r2SCAN meta-GGA predicts that Sc3Pt4Zn4 [Immm] has a DOS at the Fermi level of 0.41 per eV per atom.
r2SCAN meta-GGA gives Sc5Zr5Sb6 [Amm2] a DOS at the Fermi level of 0.50 per eV per atom.
r2SCAN meta-GGA gives LaSc2Ag2In2 [R-3m] a DOS at the Fermi level of 0.63 per eV per atom.
r²SCAN+rVV10 predicts that Sr4LaTe5 [I4/mmm] has a DOS at the Fermi level of 0.21 per eV per atom.
r2SCAN meta-GGA predicts that Lu4Ru7Ge6 [Im-3m] has a DOS at the Fermi level of 0.67 per eV per atom.
r2SCAN meta-GGA predicts that MnNi3 [P63/mmc] has a DOS at the Fermi level of 0.65 per eV per atom.
r2SCAN meta-GGA gives Pd19Ge12 [C2] a DOS at the Fermi level of 0.32 per eV per atom.
r²SCAN+rVV10 gives W3MoTe2Se2S4 [P3m1] a DOS at the Fermi level of 0.058 per eV per atom.
r2SCAN meta-GGA predicts that La3Ni2PtZn3 [P-62m] has a DOS at the Fermi level of 0.71 per eV per atom.
r2SCAN meta-GGA gives Hf4AuC2Bi [P-6m2] a DOS at the Fermi level of 0.56 per eV per atom.
r2SCAN meta-GGA predicts that TaMnAl2 [P4mm] has a DOS at the Fermi level of 0.46 per eV per atom.
r2SCAN meta-GGA predicts that Sr3SnGe3 [Cmcm] has a DOS at the Fermi level of 0.36 per eV per atom.
r2SCAN meta-GGA predicts that Ni12Sn3Te [P4/mmm] has a DOS at the Fermi level of 0.47 per eV per atom.
r2SCAN meta-GGA gives BaSr2Al5 [P63/mmc] a DOS at the Fermi level of 0.39 per eV per atom.
r2SCAN meta-GGA gives Rh2Ir [Immm] a DOS at the Fermi level of 1.04 per eV per atom.
r2SCAN meta-GGA predicts that Nb2Ru [P-3m1] has a DOS at the Fermi level of 0.42 per eV per atom.